## AlB2-type ZrB2 (P6/mmm)
PET-OMat-S (machine-learned potential) results
conventional cell volume (Z = 1): 30.88 Å³